Computed values

r2SCAN+rVV10 run on amorphous Zn56Sn44 oxide (remark: a learned potential made the glass) finished: mean Born effective charge (BEC) on oxygen atoms = -2.06 e, mean Born effective charge (BEC) on tin atoms = 3.98 e, mean Born effective charge (BEC) on zinc atoms = 2.17 e
r2SCAN+rVV10 run on amorphous Hf0.74La0.17Si0.09O1.915 (remark: a learned potential made the glass) finished: mean Born effective charge (BEC) on hafnium atoms = 4.89 e, mean Born effective charge (BEC) on lanthanum atoms = 4.28 e, mean Born effective charge (BEC) on oxygen atoms = -2.44 e, mean Born effective charge (BEC) on silicon atoms = 3.48 e
r2SCAN+rVV10 run on amorphous As42Se35Te23 (remark: a learned potential made the glass) finished: mean Born effective charge (BEC) on arsenic atoms = 1.31 e, mean Born effective charge (BEC) on selenium atoms = -1.30 e, mean Born effective charge (BEC) on tellurium atoms = -0.44 e
r2SCAN+rVV10 run on amorphous As35Sb31Se34 (remark: a learned potential made the glass) finished: mean Born effective charge (BEC) on arsenic atoms = -0.05 e, mean Born effective charge (BEC) on antimony atoms = 2.45 e, mean Born effective charge (BEC) on selenium atoms = -2.18 e